DFT results

the yttrium nickel germanide Y₄Ni₃Ge (Pmm2) was studied in DFT-r2SCAN, where its electric field gradient (EFG) Vzz at germanium nuclei equals -3.58 ×10²¹ V/m², its asymmetry parameter of the electric field gradient at Ge equals 0.07, its absolute value of the nuclear quadrupole coupling constant of germanium equals 17.0 MHz and its highest pure quadrupole resonance frequency of germanium equals 2.82 MHz.
Within DFT-r2SCAN, Sc4NiCu2Ag (R-3m) is found to have an electric field gradient (EFG) Vzz at nickel nuclei of 1.85 ×10²¹ V/m², an asymmetry parameter of the electric field gradient at Ni of 0.00, an absolute value of the nuclear quadrupole coupling constant of nickel of 7.27 MHz, a highest pure quadrupole resonance frequency of nickel of 3.63 MHz, an electric field gradient (EFG) Vzz at copper nuclei of -0.17 ×10²¹ V/m² and an asymmetry parameter of the electric field gradient at Cu of 0.00.